According to r²SCAN+rVV10, Sr2TiO4(001) (K2NiF4 structure) with a Pt(111) overlayer (remark: this method failed a lab check: a work of adhesion's change between two substrates) has a contact angle of 115 degrees.